SrGaSbO in P6₃mc
functional: DFT (r2SCAN)
static k value: 13.3

CsLiTeO₄ in F4̄3m
functional: r2SCAN+D4
static k value: 8.4